SnSi$_{3}$ (space group P3m1) by GFN1-xTB (tight binding) → unit cell volume 96.46 Å³, number of formula units Z 1
L10 FePt (space group P4/mmm) by PBEsol → unit cell volume (Z = 1) 26.81 Å³
L12 Rh$_{3}$Ti by r2SCAN → volume of the unit cell 55.76 Å³, number of atoms in the cell 4
Al$_{2}$YScO$_{6}$ (space group P$\bar{3}$m1) by PBEsol → cell volume 110.0 Å³, number of formula units Z 1, volume per atom 11.00 Å³